First-principles data

r²SCAN run on RhPd14In [Amm2] finished: atomic volume = 15 A^3/atom
r²SCAN run on V₃Fe₃Al₂ [R3m, No. 160] finished: atomic volume = 12 A^3/atom